{"formula": "Na2Cd2CTe", "sg": "Pmm2", "xc": "DFT (LDA)", "cell volume V (6 atoms) [Å³]": 139.8, "volume per atom [Å³]": 23.29}
{"formula": "Na₄HgAs₂", "sg": "No. 166", "xc": "r²SCAN+rVV10", "unit cell volume (hexagonal axes) [Å³]": 579.8, "number of atoms in the cell": 21}
{"formula": "fcc Al", "xc": "DFT (PBEsol)", "unit cell volume [Å³]": 64.78, "number of atoms in the cell": 4, "volume per atom [Å³]": 16.20}
{"formula": "BaMnP", "sg": "No. 129", "xc": "DFT (PBEsol)", "conventional cell volume [Å³]": 144.6, "number of formula units Z": 2}
{"formula": "TiTaN2", "sg": "P4/mmm", "xc": "DFT (r2SCAN)", "volume of the unit cell [Å³]": 40.36, "number of formula units Z": 1, "volume per atom [Å³]": 10.09}
{"formula": "Hf₃ZrN₂", "sg": "No. 38", "xc": "mBEEF", "unit-cell volume (12 atoms) [Å³]": 182.3}
{"formula": "Ga₂O₃", "sg": "No. 160", "xc": "DFT (PBEsol)", "unit-cell volume (hexagonal axes, 15 atoms) [Å³]": 154.2}
{"formula": "Li₂CdSiS₃Te", "sg": "No. 8", "xc": "DFT (PBEsol)", "cell volume V (Z = 2) [Å³]": 355.3, "volume per atom [Å³]": 22.21}
{"formula": "ZnSiAs2", "sg": "Pna21", "xc": "DFT (PBEsol)", "cell volume (16 atoms) [Å³]": 340.7}
{"formula": "AgNiP", "sg": "I4/mmm", "xc": "DFT (PBEsol)", "volume of the conventional unit cell [Å³]": 165.8, "number of atoms in the cell": 12}
{"formula": "Ta₃Nb₃Mo₂", "sg": "No. 166", "xc": "SOGGA", "cell volume (hexagonal axes) [Å³]": 403.3, "number of atoms in the cell": 24, "volume per atom [Å³]": 16.80}
{"formula": "Y3InP2N2", "sg": "P4/mmm", "xc": "DFT (PBEsol)", "cell volume [Å³]": 145.4, "number of atoms in the cell": 8}
{"formula": "Co3NiSn2", "sg": "P-3", "xc": "DFT (r2SCAN)", "volume of the conventional unit cell (66 atoms) [Å³]": 1019}
{"formula": "Cs₂ZnCl₂F₃", "sg": "No. 65", "xc": "hybrid DFT (HSE06)", "volume of the unit cell [Å³]": 379.2, "number of atoms in the cell": 16}
{"formula": "MgMn₂O₄", "sg": "No. 88", "xc": "r²SCAN+U", "volume of the unit cell (Z = 4) [Å³]": 302.7}
{"formula": "Zn₂AgF₅", "sg": "No. 63", "xc": "DFT (LDA)", "conventional cell volume (32 atoms) [Å³]": 392.2}
{"formula": "CuCoO₂ delafossite", "xc": "DFT (r2SCAN)", "unit cell volume (hexagonal axes) [Å³]": 117.2, "number of formula units Z": 3, "volume per atom [Å³]": 9.770}
{"formula": "AgRhO2", "sg": "R-3m", "xc": "SCAN", "unit cell volume (hexagonal axes, 12 atoms) [Å³]": 142.0}
{"formula": "RhAl₃", "sg": "No. 123", "xc": "DFT (r2SCAN)", "cell volume [Å³]": 59.45, "number of formula units Z": 1}
{"formula": "NeHg2Cl4", "sg": "I-4", "xc": "r²SCAN+rVV10", "cell volume (Z = 2) [Å³]": 371.0, "volume per atom [Å³]": 26.50}
{"formula": "HfO₂", "sg": "No. 60", "xc": "DFT (r2SCAN)", "cell volume V [Å³]": 147.1, "number of atoms in the cell": 12}
{"formula": "Ti4N3", "sg": "R-3m", "xc": "r²SCAN+rVV10", "unit cell volume (hexagonal axes) [Å³]": 222.8, "number of formula units Z": 3}
{"formula": "BaPbTi2O6", "sg": "I4mm", "xc": "DFT (r2SCAN)", "conventional cell volume (Z = 2) [Å³]": 260.5, "volume per atom [Å³]": 13.02}
{"formula": "IrAg₃", "sg": "No. 221", "xc": "MS2", "unit cell volume [Å³]": 63.37, "number of atoms in the cell": 4}